Computed values

## Yb6Cl13 (C2/c)
r2SCAN meta-GGA results
theoretical full band gap of the gapped spin channel: 2.58 eV

## La327 (I4/mmm)
r2SCAN+U results
theoretical full band gap of the gapped spin channel: 2.90 eV